{"formula": "TlCu(CO3)(OH)", "sg": "P6_3/m, no. 176", "xc": "r2SCAN+rVV10", "bulk elastic modulus [GPa]": 33}
{"formula": "SrMgS2O8", "sg": "R-3, no. 148", "xc": "vdW-DF3-opt1", "remark": "doubtful", "reciprocal of the direction-averaged inverse hole effective mass [m_0]": 3.096}
{"formula": "K2Cu3P4O12F4", "sg": "P21/c", "xc": "r²SCAN", "formation energy per atom [eV atom⁻¹]": -2.18}
{"formula": "LiGaC (lithium gallium carbide)", "sg": "F-43m, no. 216", "xc": "HSE", "computed minimum direct band gap [eV]": 2.840}
{"formula": "C2/m TaSb2(20-1) on I4/mmm K2MgH4(001)", "xc": "r2SCAN+rVV10", "remark": "this method failed a lab check: work of separation", "work of interfacial separation [J/m²]": 0.289}
{"formula": "Hf6TaIn3C6Bi2", "sg": "P-3m1, no. 164", "xc": "r2SCAN+rVV10", "magnetic moment [μ_B/atom]": 0.00}
{"formula": "Mg-Ir-Pt compound Mg4IrPt3", "sg": "P4/mmm, no. 123", "xc": "r²SCAN", "bare Drude plasma energy [eV]": 5.72, "minimum unscreened plasma energy over polarizations [eV]": 5.38, "lowest plasmon energy ħω_pl [eV]": 16.10, "plasmonic quality factor −ε_1/ε_2 at 633 nm": 0.72, "solar-weighted absorptance of an optically thick sample [%]": 30, "visible light transmittance of a 10 nm film [%]": 25}
{"formula": "Sc2Ir5GeB2", "sg": "P4/mbm", "xc": "r²SCAN", "Sc 3d PDOS at E_F (states/eV/Sc atom)": 0.14, "Ir 5d PDOS at E_F (states/eV/Ir atom)": 0.28, "Ge 4s PDOS at E_F (states/eV/Ge atom)": 0.096, "Ge 4p PDOS at E_F (states/eV/Ge atom)": 0.13, "B 2p PDOS at E_F (states/eV/B atom)": 0.069}
{"formula": "CsPdTc2O8", "sg": "C2/m", "xc": "r²SCAN", "abs(C_Q) for Tc [MHz]": 7.76, "highest pure quadrupole resonance frequency of technetium [MHz]": 1.29}
{"formula": "Bi2O2Se (bismuth oxyselenide)", "sg": "C2/c, no. 15", "case": "(11-1)-oriented surface, outermost layer Se, subsurface BiO", "xc": "r2SCAN+rVV10", "surface energy [J/m²]": 0.45}
{"formula": "Cs3InI4 (cesium indium iodide)", "sg": "Cmmm, no. 65", "xc": "r2SCAN+rVV10", "effective mass of holes in the c direction [m_0]": 3.2, "m*_h,b [m_0]": 3.5, "hole effective mass along a [m_0]": 4.3}
{"formula": "ScB12C2", "sg": "Imma", "xc": "r²SCAN", "plasma energy ħω_p [eV]": 1.68, "r.m.s. Fermi speed [×10⁵ m/s]": 3.57, "ρ_0λ product [×10⁻¹⁶ Ω m²]": 65.2, "minimum plasma frequency [eV]": 1.52, "ω_p,max [eV]": 1.90, "ρ_0λ along the best axis [×10⁻¹⁶ Ω m²]": 55.7}
{"formula": "Y6AsS5", "sg": "C2/m, no. 12", "xc": "GGA-PBEsol", "polycrystalline shear wave velocity [km s⁻¹]": 3.172, "Debye temperature from elastic constants [K]": 381.9}
{"formula": "Co-Ru compound CoRu7", "sg": "P-6m2, no. 187", "case": "dilute Cu solute", "xc": "r²SCAN", "remark": "it replaces Co; with a chemical potential of 0.0 eV for the replaced atom", "solution energy relative to the elemental solute [eV]": 0.49}
{"formula": "CaCrGe2O6", "sg": "P21/c", "xc": "r2SCAN+U", "energy offset ΔE to the next same-spin valence band [eV]": 0.00}
{"formula": "Sr3NiGe2O8", "sg": "P-3m1, no. 164", "xc": "r2SCAN+U", "paramagnetic Curie–Weiss temperature [K]": -22}
{"formula": "Mn2AlC", "sg": "R3m", "xc": "r²SCAN", "interband contribution to ε_2 at 0.5 eV": 38, "interband contribution to ε_2 at 0.75 eV": 33, "interband contribution to ε_2 at 1 eV": 32, "interband contribution to ε_2 at 1.25 eV": 24, "interband contribution to ε_2 at 1.5 eV": 19, "interband contribution to ε_2 at 2 eV": 26}
{"formula": "SrPb2O2Se", "sg": "P2_1/m, no. 11", "case": "T = 600 K", "xc": "r²SCAN", "median MFP of heat-carrying phonons [nm]": 2.8, "median velocity of the phonons responsible for heat conduction [km s⁻¹]": 1.6, "τ_median of heat-conducting phonons [ps]": 2.8}
{"formula": "Cu2CdIn2Se5 (copper cadmium indium selenide)", "sg": "Cm, no. 8", "xc": "GGA-PBEsol", "G_Hill [GPa]": 20.63, "E_VRH [GPa]": 55.57, "Hill-averaged Poisson ratio": 0.346, "polycrystalline P-wave velocity [km s⁻¹]": 3.901, "polycrystalline shear wave velocity [km s⁻¹]": 1.891, "Debye temperature from elastic constants [K]": 216.8}
{"formula": "ScZr3N4 (scandium zirconium nitride)", "sg": "Pm-3m, no. 221", "xc": "r²SCAN", "lowest principal value of ρ_e-ph at 300 K from the r2SCAN functional [μΩ cm]": 12.72, "ratio of the largest to the smallest principal resistivity calculated with r2SCAN": 1.00, "ρ_ph(77 K) from Ziman's resistivity formula [μΩ cm]": 0.96, "temperature coefficient of the phonon-limited resistivity at 300 K in r2SCAN [% per K]": 0.446, "τ_Drude (300 K, r2SCAN) [fs]": 6.5, "Drude plasma frequency calculated with r2SCAN [eV]": 7.72}
{"formula": "Cr-Pd-Cu compound CrPd3Cu", "sg": "C2/c, no. 15", "xc": "r²SCAN", "plasma energy ħω_p [eV]": 3.07, "r.m.s. Fermi speed [×10⁵ m/s]": 2.65, "ρ_0λ product [×10⁻¹⁶ Ω m²]": 16.5, "minimum plasma frequency [eV]": 2.53, "ω_p,max [eV]": 3.88, "ρ_0λ along the best axis [×10⁻¹⁶ Ω m²]": 11.4}
{"formula": "CoPtSi (cobalt platinum silicide)", "sg": "F-43m, no. 216", "xc": "revTPSS", "electronic density of states near the Fermi level (within about 0.2 eV) [states/eV per atom]": 0.459, "Fermi velocity averaged over the Fermi surface [10⁵ m/s]": 6.294}
{"formula": "Sc3RhInAl2Ge2", "sg": "Amm2, no. 38", "xc": "r²SCAN", "Ge 4p PDOS at E_F (states/eV/Ge atom)": 0.075}
{"formula": "Ba3Sn2O7 (barium tin oxide)", "sg": "I4/mmm, no. 139", "case": "native oxygen interstitial (O(i)), in the growth regime where the defect forms most readily", "xc": "r2SCAN with HSE06 band edges", "remark": "further charges may be stable", "defect formation energy ΔH_D,q (q = +1, E_F = E_V) [eV]": 1.04, "defect formation energy ΔH_D,q (q = 0, E_F = E_V) [eV]": 2.03, "defect formation energy ΔH_D,q (q = -1, E_F = E_V) [eV]": 4.88, "defect formation energy ΔH_D,q (q = -2, E_F = E_V) [eV]": 7.58}
{"formula": "crystalline WN/Al2O3 interface", "xc": "r²SCAN", "remark": "a learned potential made the glass", "separated-electrode WF [eV]": 5.001, "work of separation W_sep without relaxation [J/m²]": 1.384}
{"formula": "6H-SrIrO3", "sg": "C2/c", "xc": "r²SCAN", "Sr 4d PDOS at E_F (states/eV/Sr atom)": 0.042, "Ir 5d PDOS at E_F (states/eV/Ir atom)": 1.26, "O 2p PDOS at E_F (states/eV/O atom)": 0.22}
{"formula": "Ag3VSe2S2", "sg": "Cmm2, no. 35", "case": "electrons", "xc": "r2SCAN + spin-orbit coupling", "remark": "The undoped crystal's own electrons and holes change the coefficient by 10 μV/K or more up to 10¹⁸ per cm³ at 600 K and up to 10²⁰ at 900 K, and the second set's often at heavier doping and lower temperature too. Those values, of which some even have their sign reversed, hang on the gap, and on giving electrons and holes the same relaxation time. r2SCAN usually makes a gap too narrow. HSE06 gives these bands a gap of 1.57 eV; The electrons are so heavy that they may hop rather than move in bands, which the calculation assumes", "Seebeck coefficient at 600 K and a carrier concentration of 1e+18 cm⁻³ [μV/K]": -297, "Seebeck coefficient at 600 K and a carrier concentration of 1e+19 cm⁻³ [μV/K]": -651, "Seebeck coefficient at 600 K and a carrier concentration of 1e+20 cm⁻³ [μV/K]": -461, "Seebeck coefficient at 600 K and a carrier concentration of 1e+21 cm⁻³ [μV/K]": -261}
{"formula": "ordered Ba0.25Sr0.75F2", "sg": "Pm-3m, no. 221", "case": "fluorine-site vacancy (VF)", "xc": "r2SCAN with HSE06 band edges", "number of unpaired electrons (q = +1)": 0.00, "number of unpaired electrons (q = 0)": 1, "number of unpaired electrons (q = -1)": 0.00}
{"formula": "Pt-Ga-Al compound Pt5Ga2Al", "sg": "Pbam, no. 55", "xc": "r²SCAN", "V/N [Å3/atom]": 14.8}
{"formula": "Cd3HgS2Se2", "sg": "R3m, no. 160", "case": "+1.12% shear, axes [0001] and [11-20]", "xc": "HSE", "lowest q = 0 optical phonon frequency ν_opt (minus sign if imaginary) [1/cm]": 24.26}
{"formula": "YAlCl6 (yttrium aluminum chloride)", "sg": "C2, no. 5", "case": "ε_biax = +1% in the (001) plane", "xc": "r2SCAN+D3(BJ)", "remark": "doubtful", "electron effective mass [m_0]": 1.35}
{"formula": "Sm3Si2O6Cl5", "sg": "C2/m, no. 12", "case": "neutral oxygen-site vacancy (VO), O-rich chemical potentials, position 4i, (x, y, z) = (0.05, 0, 0.19)", "xc": "r²SCAN", "formation energy before geometry optimization [eV]": 6.57, "change in total magnetic moment excluding 4f moments [μ_B]": 0.0}